With Stillinger-Weber (force field), we obtain for ZnCd2Hg3S3Te3 (Cm, No. 8) a unit cell volume (24 atoms) of 678.9 Å³.
With PET-OMat-S (machine-learned potential), we obtain for Sc2InSe (R-3m, No. 166) a unit cell volume (hexagonal axes) of 272.1 Å³, a number of atoms in the cell of 12 and a volume per atom of 22.68 Å³.
Calculations on Cd2GaAl (C2/m) with r²SCAN yield a unit cell volume of 157.8 Å³ and a number of formula units Z of 2.
Calculations on ScNi (Pm-3m, No. 221) with GGA-PBEsol yield a unit cell volume (2 atoms) of 30.49 Å³.
With r²SCAN, we obtain for Pd2Pt6B (Fm-3m, No. 225) a unit cell volume (36 atoms) of 524.9 Å³.
Calculations on Li2CrO2 (P-3m1, No. 164) with PBEsol+U (remark: not the ground state) yield a unit cell volume of 64.13 Å³ and a number of atoms in the cell of 5.
Calculations on octalithium stannate (R-3, No. 148) with rigid-ion Morse (force field) yield a unit cell volume (hexagonal axes, Z = 3) of 401.6 Å³.
Calculations on Ru2SiO7 (P2221) with r²SCAN+rVV10 yield a unit cell volume of 447.2 Å³ and a number of atoms in the cell of 40.
Calculations on CdSiCl6 (R-3) with GGA-PBEsol yield a unit cell volume (hexagonal axes) of 519.7 Å³ and a number of atoms in the cell of 24.
Calculations on Pt2AgS3 (P-3m1) with SOGGA yield a unit cell volume of 211.6 Å³, a number of formula units Z of 2 and a volume per atom of 17.64 Å³.
With MACE-MPA-0 (machine-learned potential), we obtain for ordered GeS0.75Se1.25 (C2, No. 5) a unit cell volume of 656.2 Å³ and a number of atoms in the cell of 24.
Calculations on Ba2BN2Br (R-3m, No. 166) with r²SCAN+rVV10 yield a unit cell volume (hexagonal axes) of 451.3 Å³ and a number of formula units Z of 3.
Calculations on scandium thiophosphate (I-4, No. 82) with optB88-vdW yield a unit cell volume of 279.1 Å³, a number of atoms in the cell of 12 and a volume per atom of 23.26 Å³.
Calculations on Ba3SrF4Cl4 (I4mm, No. 107) with SevenNet-l3i5 (machine-learned potential) yield a unit cell volume of 561.6 Å³, a number of formula units Z of 2 and a volume per atom of 23.40 Å³.
With r²SCAN, we obtain for PdNi8 (I4/mmm) a unit cell volume (18 atoms) of 199.4 Å³.
Calculations on RuSn2 (I4/mcm, No. 140) with HSE yield a unit cell volume (12 atoms) of 231.1 Å³.
Calculations on TiMoCN (R3m, No. 160) with GGA-PBE yield a unit cell volume (hexagonal axes) of 121.1 Å³ and a number of atoms in the cell of 12.
Calculations on Ca2HgO3 (R-3m, No. 166) with HSE yield a unit cell volume (hexagonal axes, Z = 3) of 287.7 Å³.
Calculations on Ca2AlAsO6 (R-3, No. 148) with r²SCAN yield a unit cell volume (hexagonal axes, Z = 3) of 301.8 Å³.
With GGA-PBE, we obtain for ErZrFe2Zn (P4_2/mnm, No. 136) a unit cell volume of 352.2 Å³ and a number of formula units Z of 4.
With GFN1-xTB (tight binding), we obtain for ordered Si0.5Sn0.5 (Cm, No. 8) a unit cell volume (12 atoms) of 321.2 Å³ and a volume per atom of 26.77 Å³.
With r²SCAN, we obtain for Sn4Nb8W5O39 (P4, No. 75) a unit cell volume (56 atoms) of 780.1 Å³.
With r²SCAN, we obtain for YNiCuSi2 (I-4m2, No. 119) a unit cell volume (10 atoms) of 151.5 Å³.
With PET-MAD-S 1.6 (machine-learned potential), we obtain for Zr5Li (P4/mmm) a unit cell volume of 134.9 Å³, a number of formula units Z of 1 and a volume per atom of 22.48 Å³.